- orthorhombic Ba$_{2}$CdAs$_{2}$ (Cmc2$_{1}$, #36): r2SCAN+rVV10 and r2SCAN largest longitudinal component of the piezoelectric stress tensor in any direction 0.51 C/m2, maximum d$_{33}$ over all directions 17.7 pC/N, highest shear-mode piezoelectric charge coefficient 29.0 pC/N, magnitude of the hydrostatic piezoelectric coefficient d$_{h}$ 1.9 pC/N, max. longitudinal piezo voltage constant g 106 mV m/N, square of the maximum thickness-mode electromechanical coupling factor 3.1 %
- tetragonal Cu$_{2}$FeSnS$_{4}$ (P$\bar{4}$2m, #111): r2SCAN+U and PBEsol+U largest longitudinal component of the piezoelectric stress tensor in any direction 0.13 C/m2, maximum d$_{33}$ over all directions 1.6 pC/N, highest shear-mode piezoelectric charge coefficient 2.9 pC/N, magnitude of the hydrostatic piezoelectric coefficient d$_{h}$ 0.0 pC/N, max. longitudinal piezo voltage constant g 13.3 mV m/N, square of the maximum thickness-mode electromechanical coupling factor 0.1 %
- tetragonal Zr$_{2}$TiPd$_{4}$Sb$_{4}$ (I$\bar{4}$2m, #121): r²SCAN largest longitudinal component of the piezoelectric stress tensor in any direction 0.00 C/m2, maximum d$_{33}$ over all directions 0.0 pC/N, highest shear-mode piezoelectric charge coefficient 0.3 pC/N, magnitude of the hydrostatic piezoelectric coefficient d$_{h}$ 0.0 pC/N, max. longitudinal piezo voltage constant g 0.1 mV m/N, square of the maximum thickness-mode electromechanical coupling factor 0.0 %
- monoclinic Sc$_{2}$Ti$_{4}$O$_{9}$ (Cc, #9): r2SCAN+U and HSE06 largest longitudinal component of the piezoelectric stress tensor in any direction 0.49 C/m2, maximum d$_{33}$ over all directions 2.1 pC/N, highest shear-mode piezoelectric charge coefficient 4.9 pC/N, magnitude of the hydrostatic piezoelectric coefficient d$_{h}$ 1.1 pC/N, max. longitudinal piezo voltage constant g 12.7 mV m/N, square of the maximum thickness-mode electromechanical coupling factor 0.5 %
- monoclinic CaZrSi$_{2}$O$_{7}$ (C2, #5): r²SCAN largest longitudinal component of the piezoelectric stress tensor in any direction 0.75 C/m2, maximum d$_{33}$ over all directions 5.3 pC/N, highest shear-mode piezoelectric charge coefficient 12.0 pC/N, magnitude of the hydrostatic piezoelectric coefficient d$_{h}$ 0.9 pC/N, max. longitudinal piezo voltage constant g 52.4 mV m/N, square of the maximum thickness-mode electromechanical coupling factor 2.6 %
- orthorhombic Cu$_{2}$ZnGeSe$_{2}$S$_{2}$ (Fmm2, #42): r²SCAN largest longitudinal component of the piezoelectric stress tensor in any direction 0.13 C/m2, maximum d$_{33}$ over all directions 1.0 pC/N, highest shear-mode piezoelectric charge coefficient 1.2 pC/N, magnitude of the hydrostatic piezoelectric coefficient d$_{h}$ 1.4 pC/N, max. longitudinal piezo voltage constant g 9.9 mV m/N, square of the maximum thickness-mode electromechanical coupling factor 0.2 %
- cubic In$_{7}$AlSb$_{8}$ (F$\bar{4}$3m, #216): r2SCAN+rVV10 and r2SCAN largest longitudinal component of the piezoelectric stress tensor in any direction 0.15 C/m2, maximum d$_{33}$ over all directions 2.5 pC/N, highest shear-mode piezoelectric charge coefficient 4.3 pC/N, magnitude of the hydrostatic piezoelectric coefficient d$_{h}$ 0.0 pC/N, max. longitudinal piezo voltage constant g 17.0 mV m/N, square of the maximum thickness-mode electromechanical coupling factor 0.2 %
- BaTe3 (P-421m): r2SCAN+rVV10 and r2SCAN largest longitudinal component of the piezoelectric stress tensor in any direction 0.02 C/m2, maximum d$_{33}$ over all directions 0.2 pC/N, highest shear-mode piezoelectric charge coefficient 2.9 pC/N, magnitude of the hydrostatic piezoelectric coefficient d$_{h}$ 0.0 pC/N, max. longitudinal piezo voltage constant g 1.2 mV m/N, square of the maximum thickness-mode electromechanical coupling factor 0.0 %